Simulation summary

Na2Cd2O3 (space group P21/c) / r2SCAN / conduction-band density-of-states effective mass 0.24 m0 / effective conduction band density of states (300 K) 2.9e+18 cm^-3 / CB1–CB2 separation 3.45 eV / hole eff. mass 0.92 m0 / hole density-of-states effective mass 1.2 m0 / effective density of states at the valence band edge at 300 K 3.1e+19 cm^-3
K4La3PuS8 (space group R-3m, rhombohedral) / r²SCAN+rVV10 / conduction-band density-of-states effective mass 9.2 m0 / effective conduction band density of states (300 K) 7.1e+20 cm^-3 / energy offset of the next same-spin conduction band 0.00 eV / absolute energy difference between the majority- and minority-spin conduction band edges 0.56 eV / hole density-of-states effective mass 13 m0 / effective density of states at the valence band edge at 300 K 1.1e+21 cm^-3
K2NaVS4 (space group Pmn21) / r²SCAN+rVV10 / conduction-band density-of-states effective mass 1.9 m0 / effective conduction band density of states (300 K) 6.6e+19 cm^-3 / CB1–CB2 separation 0.16 eV / hole eff. mass 2.1 m0 / hole density-of-states effective mass 3.0 m0 / effective density of states at the valence band edge at 300 K 1.3e+20 cm^-3
AgGaI4 (space group I-4, tetragonal) / r²SCAN+rVV10 / conduction-band density-of-states effective mass 2.5 m0 / effective conduction band density of states (300 K) 9.9e+19 cm^-3 / CB1–CB2 separation 1.39 eV / hole eff. mass 1.4 m0 / hole density-of-states effective mass 3.3 m0 / effective density of states at the valence band edge at 300 K 1.5e+20 cm^-3